DFT results

When NbZrN₂ [P6̄m2, no. 187] is calculated with GGA-PBE, the cell volume V is 45.46 Å³ and the number of formula units Z is 1.